NaTlCl2 (space group R-3m, #166) was studied in r2SCAN+rVV10, where its energy above the convex hull equals 34 meV/atom, its cohesive energy equals 3.17 eV atom⁻¹, its ρ equals 4.69 g/cm³ and its formation enthalpy with spin-orbit coupling equals -1.603 eV atom⁻¹. Within r2SCAN+rVV10, C12H16Br2N4NiO4 (space group P2_1/c, #14) is found to have an energy above the convex hull of 144 meV/atom, a cohesive energy of 4.71 eV atom⁻¹ and a ρ of 2.06 g/cm³. Zr6In2S (space group Fm-3m, #225) was studied in DFT-r2SCAN, where its energy above the convex hull equals 76 meV/atom, its cohesive energy equals 5.25 eV atom⁻¹ and its ρ equals 6.67 g/cm³. Within DFT-r2SCAN, Ca3MnN3 (space group Cmcm, #63) is found to have an energy above the convex hull of 0.0 meV/atom, a cohesive energy of 4.45 eV atom⁻¹ and a ρ of 3.39 g/cm³. Within DFT-r2SCAN, Rb2ZrH6 (space group Ama2, #40) is found to have an energy above the convex hull of 0.0 meV/atom, a cohesive energy of 2.74 eV atom⁻¹ and a ρ of 3.39 g/cm³. Ca2CoTiO6 (space group P21/c) was studied in r2SCAN+U, where its energy above the convex hull equals 53 meV/atom and its ρ equals 4.45 g/cm³. LiAc2RuO6 (space group P21/c) was studied in DFT-r2SCAN, where its energy above the convex hull equals 0.0 meV/atom, its cohesive energy equals 5.92 eV atom⁻¹, its ρ equals 8.65 g/cm³ and its formation enthalpy with spin-orbit coupling equals -2.715 eV atom⁻¹. Within DFT-r2SCAN, KTl2ReF8 (space group P2/m) is found to have an energy above the convex hull of 80 meV/atom, a cohesive energy of 3.96 eV atom⁻¹, a ρ of 5.29 g/cm³ and a formation enthalpy with spin-orbit coupling of -2.301 eV atom⁻¹. RaIn2I8 (space group C2/m, #12) was studied in r2SCAN+rVV10, where its energy above the convex hull equals 51 meV/atom, its cohesive energy equals 2.65 eV atom⁻¹, its ρ equals 4.70 g/cm³ and its formation enthalpy with spin-orbit coupling equals -0.946 eV atom⁻¹. Within r2SCAN+U+rVV10, V3TeCl7 (space group P3m1) is found to have an energy above the convex hull of 143 meV/atom, a ρ of 3.27 g/cm³ and a formation enthalpy with spin-orbit coupling of -1.287 eV atom⁻¹. Within r2SCAN+rVV10, Rb3Tl3PbCl8 (space group R-3m, #166) is found to have an energy above the convex hull of 47 meV/atom, a cohesive energy of 3.20 eV atom⁻¹, a ρ of 4.24 g/cm³ and a formation enthalpy with spin-orbit coupling of -1.600 eV atom⁻¹. Within DFT-r2SCAN, ordered Cs0.5Li0.5F (space group C2/c, #15) is found to have an energy above the convex hull of 0.0 meV/atom, a cohesive energy of 4.02 eV atom⁻¹ and a ρ of 4.17 g/cm³. Within DFT-r2SCAN, K5InMo4O16 (space group C2/c, #15) is found to have an energy above the convex hull of 0.0 meV/atom, a cohesive energy of 5.10 eV atom⁻¹ and a ρ of 3.72 g/cm³. FePaAsO5 (space group C2/c, #15) was studied in r2SCAN+U, where its energy above the convex hull equals 231 meV/atom, its ρ equals 5.72 g/cm³ and its formation enthalpy with spin-orbit coupling equals -2.331 eV atom⁻¹. AsP (space group C2/m, #12) was studied in r2SCAN+rVV10, where its energy above the convex hull equals 25 meV/atom, its cohesive energy equals 3.28 eV atom⁻¹ and its ρ equals 4.08 g/cm³. Within r2SCAN+rVV10, TaHTeSe (space group R3m, #160) is found to have an energy above the convex hull of 8 meV/atom, a cohesive energy of 4.63 eV atom⁻¹, a ρ of 8.60 g/cm³ and a formation enthalpy with spin-orbit coupling of -0.651 eV atom⁻¹. wilhelmkleinite (ZnFe2(AsO4)2(OH)2) was studied in r2SCAN+U, where its energy above the convex hull equals 0.0 meV/atom and its ρ equals 4.32 g/cm³. Within r2SCAN+rVV10, FrYbI3 (space group Cmcm, #63) is found to have an energy above the convex hull of 0.0 meV/atom, a ρ of 5.94 g/cm³ and a formation enthalpy with spin-orbit coupling of -1.716 eV atom⁻¹. Within r2SCAN+rVV10, LiTlZn2Br6 (space group C2/c) is found to have an energy above the convex hull of 60 meV/atom, a cohesive energy of 2.71 eV atom⁻¹, a ρ of 4.47 g/cm³ and a formation enthalpy with spin-orbit coupling of -1.072 eV atom⁻¹. C4H10O (space group P1, #1) was studied in r2SCAN+rVV10, where its energy above the convex hull equals 75 meV/atom, its cohesive energy equals 4.11 eV atom⁻¹ and its ρ equals 1.12 g/cm³. Within DFT-r2SCAN, NaNbO3 (sodium niobium oxide) (space group Pmn2_1, #31) is found to have an energy above the convex hull of 0.0 meV/atom, a cohesive energy of 5.94 eV atom⁻¹ and a ρ of 4.60 g/cm³. In experiments on NaNbO3 (Pbcm), the density is 4.57 g/cm³ (theoretical (X-ray) density). Ba6AsSe3S2 (space group C2/m, #12) was studied in r2SCAN+rVV10, where its energy above the convex hull equals 79 meV/atom, its cohesive energy equals 4.71 eV atom⁻¹ and its ρ equals 4.71 g/cm³. Within DFT-r2SCAN, NpPO4 (space group P2_1/c, #14) is found to have an energy above the convex hull of 0.0 meV/atom, a cohesive energy of 6.29 eV atom⁻¹, a ρ of 7.34 g/cm³ and a formation enthalpy with spin-orbit coupling of -3.066 eV atom⁻¹. Within r2SCAN+U, Ra2CuWO6 (space group I4/mmm, #139) is found to have an energy above the convex hull of 21 meV/atom and a ρ of 9.29 g/cm³. BaSr4Au2O8 (space group I4/mmm, #139) was studied in DFT-r2SCAN, where its energy above the convex hull equals 0.0 meV/atom, its cohesive energy equals 4.78 eV atom⁻¹, its ρ equals 7.16 g/cm³ and its formation enthalpy with spin-orbit coupling equals -2.205 eV atom⁻¹. CoPaTe2 (space group P1, #1) was studied in r2SCAN+rVV10, where its energy above the convex hull equals 101 meV/atom, its cohesive energy equals 4.90 eV atom⁻¹, its ρ equals 8.66 g/cm³ and its formation enthalpy with spin-orbit coupling equals -0.671 eV atom⁻¹. Fr2RaAm2O7 (space group I4/mmm) was studied in DFT-r2SCAN, where its energy above the convex hull equals 0.0 meV/atom, its ρ equals 9.06 g/cm³ and its formation enthalpy with spin-orbit coupling equals -2.581 eV atom⁻¹. Within r2SCAN+U, RbPu2F7 (space group Cmmm) is found to have an energy above the convex hull of 82 meV/atom and a ρ of 5.86 g/cm³. TlCrRuO6 (space group P312, #149) was studied in DFT-r2SCAN, where its energy above the convex hull equals 76 meV/atom, its cohesive energy equals 4.54 eV atom⁻¹, its ρ equals 7.17 g/cm³ and its formation enthalpy with spin-orbit coupling equals -1.318 eV atom⁻¹. Within r2SCAN+rVV10, C18H14ClF3O2 (space group P2_1, #4) is found to have an energy above the convex hull of 232 meV/atom, a cohesive energy of 5.07 eV atom⁻¹ and a ρ of 1.54 g/cm³. PbC2O4·2H2O (space group Pnma, #62) was studied in r2SCAN+rVV10, where its energy above the convex hull equals 55 meV/atom, its cohesive energy equals 4.64 eV atom⁻¹, its ρ equals 4.06 g/cm³ and its formation enthalpy with spin-orbit coupling equals -1.159 eV atom⁻¹. Rb2PuI4Cl2 (space group P-1) was studied in r2SCAN+rVV10, where its energy above the convex hull equals 45 meV/atom, its cohesive energy equals 3.23 eV atom⁻¹, its ρ equals 4.72 g/cm³ and its formation enthalpy with spin-orbit coupling equals -1.702 eV atom⁻¹.